Calculated properties

Q: What does HSE give for EuGa₂H₈ (I4̄)?
A: The mean atomic volume is 13.2 Å³ per atom.